Calculated properties

amorphous Ba0.7Sc0.3O1.15 on GaN
functional: r²SCAN with hybrid band edges
remark: a learned potential made the glass
valence band offset (VBO, barrier for holes from the semiconductor into the insulator): 0.313 eV

HfTa2MoC3 (space group R3m), Ti substituting for Ta (site 1 of 2), 1 in 8
functional: PBEsol
substitution energy: -0.47 eV

full-Heusler MnCo2Sn, +1.5% biaxial strain parallel to (111), zero out-of-plane strain
functional: HSEsol
calculated electronic band gap: 0.00 eV

Hf2NbV5S12 (space group P1)
functional: HSE06
wavenumber of the lowest-lying optical phonon at the Brillouin zone centre (negative if imaginary): 62.81 cm⁻¹

Sn4AsTe2Se (space group P2/m)
functional: r²SCAN+rVV10
total DOS at the Fermi energy calculated with SOC: 0.34 per eV per atom

La5Mg3 (space group P4/mmm)
functional: r2SCAN
CIELAB lightness: 84
color coordinate a*: -1
b* value: 3
C*: 3

Mg3Se2S (space group Immm)
functional: r2SCAN
remark: without LO-TO splitting
maximum zone-center phonon frequency (no LO-TO splitting): 260 cm⁻¹

Na2MgGeO4 (space group Pc), at 300 K
functional: r2SCAN
median free path of the heat carriers: 54 nm
κ-weighted median phonon speed: 3.2 km s⁻¹
median relaxation time of heat-carrying phonons: 14 ps

rutile-type iron difluoride
functional: r²SCAN+U
Debye-averaged speed of sound: 3.11 km s⁻¹
maximum speed of sound in any direction: 6.74 km s⁻¹
min. single-crystal sound speed (all directions): 1.77 km s⁻¹
longitudinal acoustic impedance of the polycrystalline aggregate: 25.5 MRayl
amorphous limit of the lattice thermal conductivity at 300 K from the Cahill model: 1.05 W/mK

ZrRuSb (space group F-43m)
functional: r2SCAN
total magnetic moment per atom: 0.00 Bohr magnetons per atom

MnSnSe4 (space group P-1)
functional: rVV10
remark: doubtful: it relaxed to a cell whose proportions differ from the given one's by over 8%
average volume per atom: 24.0 Å³/atom

WPdB (space group Cmcm)
functional: r2SCAN
mean ε2 over 800–2500 nm (interband only, no Drude term): 36